[r2SCAN+rVV10] C49 HfSi2 (space group Cmcm): volume of the conventional unit cell (Z = 4) = 192.8 Å³, volume per atom = 16.07 Å³
[PBEsol] Ge4S3Se (space group Pm-3m, cubic) (remark: doubtful): volume of the conventional unit cell = 157.3 Å³, number of atoms in the cell = 8
[r2SCAN] BaCuSn (space group C2/m, monoclinic): volume of the conventional unit cell = 359.0 Å³, number of atoms in the cell = 12, volume per atom = 29.92 Å³
[r2SCAN] Mg4MnN4 (space group P-1): volume of the conventional unit cell = 205.4 Å³, number of atoms in the cell = 18, volume per atom = 11.41 Å³
[PET-OMat-S (machine-learned potential)] Ge2Hf2NiPt (space group Cm, monoclinic): volume of the conventional unit cell = 218.6 Å³, number of atoms in the cell = 12, volume per atom = 18.22 Å³
[r2SCAN+rVV10] PtSeSn (space group P213, cubic): volume of the conventional unit cell = 249.1 Å³, number of formula units Z = 4, volume per atom = 20.76 Å³
[r2SCAN0+SOC] Li2Nb2Se3Te (space group P3m1): volume of the conventional unit cell = 151.7 Å³, number of atoms in the cell = 8
[HSE06] As4Ge3 (space group P-43m, cubic): volume of the conventional unit cell (Z = 1) = 163.0 Å³
[r2SCAN] Ga4Ru2TaTi (space group P4mm, tetragonal): volume of the conventional unit cell (Z = 1) = 126.3 Å³, volume per atom = 15.79 Å³
[r2SCAN] LaPRu2 (space group Cmcm, orthorhombic): volume of the conventional unit cell = 292.0 Å³, number of formula units Z = 4
[TM] CoSi2Ti2 (space group P4/mbm, tetragonal): volume of the conventional unit cell (10 atoms) = 135.0 Å³
[BEEF-vdW] Cu2NbTi2W (space group P4mm, tetragonal): volume of the conventional unit cell (6 atoms) = 92.44 Å³
[MACE-MPA-0 (machine-learned potential)] HgS2Se3Zn4 (space group R3m, rhombohedral): volume of the conventional unit cell (hexagonal axes) = 709.0 Å³, number of formula units Z = 3
[LDA] tetragonal InTe2Tl: volume of the conventional unit cell (16 atoms) = 493.0 Å³
[r2SCAN] Cl6SnTl2 (space group Fm-3m, cubic): volume of the conventional unit cell = 1007 Å³, number of formula units Z = 4
[MEAM (force field)] CSi (space group P3m1, trigonal): volume of the conventional unit cell = 103.5 Å³, number of formula units Z = 5
[r2SCAN+rVV10] AlBi8In7 (space group F-43m, cubic): volume of the conventional unit cell = 2371 Å³, number of formula units Z = 4, volume per atom = 37.05 Å³
[PET-MAD-S 1.6 (machine-learned potential)] In2Ga2N3As (space group Pm): volume of the conventional unit cell = 143.0 Å³, number of formula units Z = 1
[PBE] GaInPSb (space group Pmm2, orthorhombic): volume of the conventional unit cell (4 atoms) = 112.4 Å³
[r2SCAN+rVV10] HgKPuS3 (space group Cmcm, orthorhombic): volume of the conventional unit cell (Z = 4) = 628.3 Å³
[AM05] CsLiS (space group P4/nmm, tetragonal): volume of the conventional unit cell (6 atoms) = 156.7 Å³
[EAM (force field)] Ta4TiW5 (space group P4/mmm, tetragonal): volume of the conventional unit cell = 167.5 Å³, number of atoms in the cell = 10
[LDA] CaHf2Ir2 (space group I4/mmm): volume of the conventional unit cell (Z = 2) = 208.5 Å³, volume per atom = 20.85 Å³
[PBEsol] CdLi2Se4Si (space group I-4, tetragonal): volume of the conventional unit cell (16 atoms) = 380.9 Å³, volume per atom = 23.81 Å³